Simulation summary

## Ta5NbC6 (P-62m)
r²SCAN results
unit cell volume: 145.5 Å³
number of atoms in the cell: 12

## Zr2In3Al3 (P-4m2)
PBE results
unit cell volume: 159.9 Å³
number of atoms in the cell: 8

## Y11AgNb3ReO28 (P1)
HSE06 results
volume of the conventional unit cell: 585.6 Å³
number of atoms in the cell: 44

## InGa2ScO6 (Cm)
SevenNet-0 (machine-learned potential) results
unit cell volume (20 atoms): 250.2 Å³
volume per atom: 12.51 Å³

## Sn2SiGe3 (P3m1)
r²SCAN results
cell volume V (6 atoms): 157.2 Å³

## Fe2O(PO4) (Pnma)
r2SCAN+U results
unit-cell volume (32 atoms): 358.4 Å³
volume per atom: 11.20 Å³

## ordered In0.5Ga0.5S0.125Se0.875 (P3m1)
PET-OMAD-S+D3(BJ) (machine-learned potential) results
volume of the conventional unit cell (16 atoms): 394.6 Å³
volume per atom: 24.66 Å³

## α-iron
PBEsol results
volume of the unit cell (2 atoms): 22.01 Å³
volume per atom: 11.00 Å³

## Ag2MoI4O14 (C2/c)
r2SCAN+D4 results
conventional cell volume (Z = 4): 1208 Å³

## clausthalite (lead selenide)
LDA results
volume of the unit cell: 216.3 Å³
number of atoms in the cell: 8

## FeRhPtGa (I-4m2)
r²SCAN results
conventional cell volume: 110.9 Å³
number of atoms in the cell: 8
volume per atom: 13.86 Å³

## Ba2Ni3PdP8 (P-4m2)
r²SCAN results
unit-cell volume (14 atoms): 253.4 Å³
volume per atom: 18.10 Å³